DFT results

Formula	Space group	Functional	E_f [eV per atom]
Ir3Pt3V2	P-6m2	r2SCAN	-0.47
K2BaPu2O7	I4/mmm	r2SCAN	-2.83